[the Bethe-Salpeter equation for an X-ray absorption spectrum (on r²SCAN's bands)] VAgOF4 in No. 14 (remark: at one of F's 4 sites): BSE-calculated cross-section σ at the first peak of the fluorine K-edge NEXAFS spectrum = 0.64 Mb